DFT results

1. melt-quenched amorphous La–Ti (50 at.% La and 50 at.% Ti): r2SCAN (remark: a learned potential made the glass; the alloy has partly unmixed; this method failed its lab check) total thermal conductivity κ_tot at 600 K 10.0 W/m·K
2. melt-quenched amorphous W0.64Mo0.36: r2SCAN (remark: a learned potential made the glass; some cells are partly ordered; this method failed its lab check) total thermal conductivity κ_tot at 600 K 13.2 W/m·K
3. melt-quenched amorphous W–Ni (80 at.% W and 20 at.% Ni): r2SCAN (remark: a learned potential made the glass; some cells are partly ordered; this method failed its lab check) total thermal conductivity κ_tot at 600 K 11.4 W/m·K
4. glassy W0.41Al0.13Ir0.13N0.33: r2SCAN (remark: a learned potential made the glass; this method failed its lab check) total thermal conductivity κ_tot at 600 K 5.00 W/m·K